Formula	Space group	Functional	Result	lab value
BiOF	R-3m	r2SCAN shifted to the HSE06 gap + SOC	no(589 nm) 2.25; refractive index nc at 589 nm 2.18	BiOF (zavaritskite, P4/nmm): refractive index = 2.213 (at 589 nm, in the basal plane), refractive index = 2.213 (at 589 nm)
Sr2AlPaO6	P2_1/c	r2SCAN shifted to the HSE06 gap	refractive index nb at 589 nm 1.93; 589 nm refractive index for polarization 16° off the c-axis 1.93; refractive index at 589 nm in a direction 19° from the a axis 1.94	-